Computed values

Crystal, Space group, Method, Result, experiment
α-Sr2Cu(BO3)2, -, r2SCAN, E_above_hull 0.0 meV per atom; cohesive energy per atom 5.98 eV/atom; ρ 4.36 g/cm^3, -
cubic zirconium vanadate, Pa-3, r2SCAN, E_above_hull 0.0 meV per atom; cohesive energy per atom 6.38 eV/atom; ρ 2.86 g/cm^3, "density = 3.0223 g/cm³ (cubic, ceramic, 300 K, XRD Rietveld refinement)"
CoC2O4·4H2O, P-1, r2SCAN+U+rVV10, E_above_hull 29 meV per atom; ρ 2.17 g/cm^3, -
K2Ca6Si4O15, P2/c, r2SCAN, E_above_hull 0.0 meV per atom; cohesive energy per atom 5.95 eV/atom; ρ 3.17 g/cm^3, -